Computed values

According to DFT-PBEsol, orthorhombic Cr4N (space group Fdd2) has a cell volume of 408.0 Å³ and a number of formula units Z of 8.

According to r2SCAN+rVV10, orthorhombic InLa3Se6 (space group Cmc2_1) has a cell volume (Z = 4) of 1202 Å³.